Calculated properties

[r2SCAN+D3(BJ)] triclinic CuSeO3 (space group P-1, triclinic), P = 4 GPa (remark: not the ground state): lowest zone-centre optic mode frequency (negative when imaginary) = 100.6 cm-1
[r2SCAN+rVV10 with HSE06 band edges] hexagonal MoTe2 (0001)/orthorhombic PbBr2 (001) junction: valence band discontinuity ΔEv (positive if higher in MoTe2) = 1.76 eV, conduction band discontinuity ΔEc (positive if higher in MoTe2) = -0.545 eV
[r2SCAN] rhombohedral Ag2Mg15La2 (space group R-3m, rhombohedral): lightness (L*) = 85, redness (a*) = 3, b* value = 2, CIELAB chroma C* = 4
[r2SCAN] orthorhombic Bi2AuPd2 (space group Immm, orthorhombic): plasma frequency = 4.89 eV, root-mean-square Fermi velocity = 7.00 ×10⁵ m/s, resistivity–mean free path product (ρλ) = 15.5 ×10⁻¹⁶ Ω m², ħω_p,min = 3.98 eV, Drude plasma energy (maximum over directions) = 5.58 eV, resistivity × MFP along the best axis = 12.8 ×10⁻¹⁶ Ω m²